Simulation summary

Task: estimate the HSE06 result for ZnGe2Se (Pmn21, no. 31).
Answer: energy of formation -0.31 eV/atom

Q: What does r2SCAN give for Hf2Nb2Pd (I4/mmm)?
A: The interband ε2 (0.5 eV) is 89, the interband ε2 (0.75 eV) is 61, the interband ε2 (1 eV) is 54, the interband ε2 (1.25 eV) is 32, the interband ε2 (1.5 eV) is 24 and the interband ε2 (2 eV) is 25.